Simulation summary

| compound | space group | system | functional | calculated band gap [eV] |
|---|---|---|---|---|
| monoclinic SrSe2 | C2/c, no. 15 | - | r2SCAN-L | 0.7 |
| GeV2O6 | P-1 | - | hybrid DFT (HSE06) | 2.0 |
| monoclinic Rb4GaBr7 | C2, no. 5 | - | hybrid DFT (HSE06) | 3.7 |
| Rb3NaCe2Se6 | C2/m | - | hybrid DFT (HSE06) | 2.0 |
| tetragonal MgPt2Ga | P4/mmm, no. 123 | - | TM | 0.0 |
| monoclinic SrCaAl2Si2O8F2 | C2, no. 5 | biaxial ε_∥ = -0.75%, (010) plane | PBEsol+D3(BJ) | 5.3 |
| monoclinic C6H8P2O4S | P21/m, no. 11 | - | HSE12 | 2.3 |
| monoclinic LiAuCl4 | C2/c, no. 15 | - | hybrid DFT (HSE06) | 2.6 |